TiNa2PoO6 [R3, No. 146] | r2SCAN | cell volume V (hexagonal axes, Z = 3) 392.7 Å³
A15 GaNb3 | PET-OMAD-S (machine-learned potential) | cell volume V (Z = 2) 134.4 Å³ | volume per atom 16.80 Å³